DFT results

Pb4SnSe2Te3 (space group R3m, No. 160) was studied in PBEsol, where its V/N equals 30.9 A^3/atom. Within r2SCAN+rVV10 with HSE06 band edges, Zr on the Tb site (Zr_Tb) in ZnTbCsSe3 (space group Cmcm, No. 63) (growth conditions most conducive to defect formation) is found to have a defect formation energy at the valence band maximum (q = +1) of -1.46 eV, a defect formation energy at the valence band maximum (q = 0) of 0.58 eV and a defect formation energy at the valence band maximum (q = -1) of 3.39 eV. Within r2SCAN, PdNaH3 (space group Pm-3m, No. 221) is found to have a N(EF) of 0.12 per eV per atom. Zn4TiSc5 (space group P4/mmm, No. 123) was studied in r2SCAN, where its Drude plasma frequency equals 2.66 eV, its rms band velocity at the Fermi level equals 2.79 ×10⁵ m/s, its ρ0λ product equals 20.9 ×10⁻¹⁶ Ω m², its minimum plasma frequency equals 1.46 eV, its maximum plasma energy ħω_p equals 3.09 eV and its resistivity–mean free path product along the best axis equals 15.9 ×10⁻¹⁶ Ω m². Within r2SCAN, Sr3Pt2Ge4 (space group C2/m) is found to have a C46 of -2.2 GPa. Al5GaSrBa4 (space group P-6m2, No. 187) was studied in r2SCAN, where its net spin moment equals 0.00 Bohr magnetons per atom. Within HSE12s, the (110) surface of CoPt (space group P4/nmm) (7.6 Å film) (remark: doubtful: the cells may be in different spin or electronic states, so their differences needn't come from the stated change) is found to have a net spin moment of 1.30 Bohr magnetons per atom. Bi2P4O13 (space group C2/c, No. 15) was studied in r2SCAN, where its shear modulus μ equals 35.8 GPa, its Young's modulus equals 87.2 GPa, its Poisson's ratio σ equals 0.22, its volumetric mass density equals 4.70 g cm⁻³, its bulk modulus (K) equals 49.4 GPa and its universal anisotropy index (5G_V/GR + KV/KR − 6) equals 0.83. Cl substituting for O (site 2 of 4) in Ba3ZrTa2O9 (space group P4/mmm) (1 in 18) was studied in r2SCAN, where its length of lattice vector a equals 4.137 Å, its unit-cell parameter c equals 12.79 Å, its ⟨dNN⟩ (dopant site, 2-fold coordination) equals 2.453 Å and its per-atom volume change ΔV/V0 equals 3.595 %. IrMn2Sr3O9 (space group P-3m1, No. 164) was studied in HSE06, where its computed single-spin-channel band gap equals 4.54 eV. Rb2AgPS4 (space group P-1) (at 300 K) was studied in r2SCAN+rVV10, where its 50% thermal conductivity accumulation frequency at 100 nm grain size equals 25 cm⁻¹ and its 90% thermal conductivity accumulation frequency at 100 nm grain size equals 124 cm⁻¹. Within r2SCAN+rVV10, amorphous In0.79Ga0.21O1.5 (remark: a learned potential made the glass) is found to have a k_min(300 K) in the Cahill-Pohl model of 0.90 W/m·K, a high-temperature limit of the Cahill-Pohl minimum thermal conductivity of 1.0 W/m·K, a longitudinal sound speed cL of 4.93 km/s and a shear wave velocity of 2.48 km/s. PtS6Cl2 (space group P-1, No. 2) was studied in HSE06, where its computed min. direct gap equals 2.63 eV, its computed band gap with SOC equals 2.57 eV and its computed lowest direct bandgap including spin-orbit interaction equals 2.62 eV. Within r2SCANh+SOC, Zn4MgSe4Te (space group Cm, No. 8) is found to have a computed smallest direct gap of 2.229 eV. AgAu3 (space group P-6m2, No. 187) was studied in PET-MAD-S 1.6 (machine-learned potential), where its V/N equals 17.7 A^3/atom. Sc4SbTe4 (space group C2/m, No. 12) was studied in r2SCAN+rVV10, where its scandium 3d occupation number per atom equals 1.8, its barycentre of the filled part of the Sc 3d band referenced to the Fermi energy equals -3.00 eV, its antimony 5s occupation number per atom equals 1.6, its barycentre of the filled part of the Sb 5s band referenced to the Fermi energy equals -10.00 eV, its antimony 5p occupation number per atom equals 4.1 and its barycentre of the filled part of the Sb 5p band referenced to the Fermi energy equals -3.08 eV. Within PBEsol, Sc2Ni2Ge3 (space group Cmcm) is found to have a bulk modulus B of 128 GPa. Within r2SCAN, the (0 1 1) surface of IrCuSiS4 (space group Imma, No. 74) (outermost layer a half layer of Ir, subsurface Cu) is found to have an occupied surface-state level above the bulk VBM of 0.24 eV, an E_CBM − ESS (lowest unoccupied surface state) of 0.95 eV and a directionally averaged tensile surface stress of -0.4 N/m. The (10-10) surface of Pd5Ba (space group P6/mmm, No. 191) (outermost layer a half layer of BaPd, subsurface Pd) was studied in r2SCAN, where its change in distance of the outermost Ba atoms from the slab midplane on relaxation equals -0.32 Å and its change in distance of the outermost Pd atoms from the slab midplane on relaxation equals -0.18 Å. La6InBi (space group P4/mmm) was studied in r2SCAN, where its N(EF) equals 1.21 per eV per atom. an orthorhombic antiperovskite Ba3GeO (010)/rhombohedral CaCN2 (01-12) stack was studied in r2SCAN+rVV10, where its work of interfacial separation equals 0.561 J/m^2, its smallest cross-interface atomic separation equals 2.22 Å and its interface dipole Δ equals -0.0696 eV. Within r2SCAN+U+rVV10, Cs2AgVBr6 (space group Fm-3m) is found to have a shortest V–Br distance of 2.56 Å, a shortest Ag–Br distance of 2.81 Å and a shortest Cs–Br distance of 3.80 Å. wurtzstannite CdCu2GeS4 was studied in r2SCAN, where its position of the strongest infrared absorption band equals 365 cm⁻¹, its intensity of the strongest infrared line equals 257 km/mol, its total integrated IR intensity equals 1615 km/mol and its highest polar LO phonon frequency equals 396 cm⁻¹. Within r2SCAN, TaInMg2N4 (space group I-42m, No. 121) (remark: signs depend on the cell's orientation) is found to have an ionic contribution to the clamped EO tensor element r41 of 0.39 pm/V and an ionic contribution to the clamped EO tensor element r63 of 0.04 pm/V. Al on the Ge site (Al_Ge) (site 1 of 3) in GeSiCSn (space group Cm, No. 8) (site fraction 1/6) was studied in r2SCAN, where its length of lattice vector a equals 18.80 Å, its b equals 3.708 Å, its unit-cell parameter c equals 6.546 Å, its ⟨dNN⟩ (dopant site, 4-fold coordination) equals 2.464 Å and its per-atom volume change ΔV/V0 equals 0.460 %. CrZnAl2 (space group I-4m2) was studied in PBEsol, where its formation energy equals -0.08 eV/atom. Sc6GeAs5 (space group C2/m, No. 12) was studied in r2SCAN, where its volume-normalized absorption cross section of a small nanosphere in water (400–700 nm) equals 14 μm²/μm³ and its volume-normalized absorption cross section of a small nanosphere in water (700–1350 nm) equals 8.1 μm²/μm³. Within r2SCAN with HSE06 band edges, a crystalline W3AlN4 gate electrode on a-Al2O3, with 4.5 O/nm² at the interface (remark: a learned potential made the glass; doubtful) is found to have a ΦBp of 3.643 eV. Within r2SCAN, VMnGa (space group P63/mmc) is found to have an interband contribution to ε2 at 3 eV of 15 and an interband contribution to ε2 at 5 eV of 8.0. Within r2SCAN, HfTiNb2 (space group F-43m) is found to have a Hf-projected spin moment magnitude from a calculation with spin-orbit coupling of 0.21 μB, a Ti-projected spin moment magnitude from a calculation with spin-orbit coupling of 1.11 μB and a total spin moment (SOC included) of 1.45 μB per formula unit. a cubic CdTe (110)/cubic SiC2N4 (110) stack was studied in r2SCAN+rVV10 with HSE06 band edges, where its Ev(CdTe) - Ev(SiC2N4) equals 1.70 eV and its Ec(CdTe) - Ec(SiC2N4) equals -2.57 eV. Ge3Si2C (space group P3m1, No. 156) (under uniaxial strain of -1.5% in the [0001] direction) was studied in r2SCAN, where its D(E) averaged from about 0.4 eV below to about 0.4 eV above EF equals 0.103 states/eV per atom, its strain energy per atom equals 3.107 meV atom⁻¹ and its uniaxial stress (+ tensile, − compressive) equals -3.695 GPa.